Simulation summary

1. GaInTe₂ in I4/mcm: HSEsol ΔEf -0.4 eV per atom
2. AuInSn in Pnma, 119Sn Mössbauer spectrum: r2SCAN isomeric shift of Sn referred to CaSnO₃ or SnO₂ 2.46 mm/s, Sn quadrupole splitting -0.12 mm/s, zz component of the Sn electric-field-gradient tensor in its principal axis system 1.28 ×10²¹ V/m², EFG asymmetry (Sn) 0.86
3. La2CoN2 in I4/mmm: r2SCAN (remark: the magnetic order is undecided) maximum atomic magnetic moment μ_max 1.50 Bohr magnetons, μ_0M_s 0.00 T, absolute spin polarisation at the Fermi level 0.00 %, energetic preference for ferromagnetism over the lowest-lying alternative ordering -1.2 meV per magnetic atom
4. TiBaF₆ in R-3m, conduction electrons: r²SCAN + spin-orbit coupling (remark: The electrons are so heavy that they may hop rather than move in bands, which the calculation assumes) Seebeck coefficient α for a doping density of 1e+18/cm³ at 600 K -852 uV/K, Seebeck coefficient α for a doping density of 1e+19/cm³ at 600 K -653 uV/K, Seebeck coefficient α for a doping density of 1e+20/cm³ at 600 K -455 uV/K, Seebeck coefficient α for a doping density of 1e+21/cm³ at 600 K -256 uV/K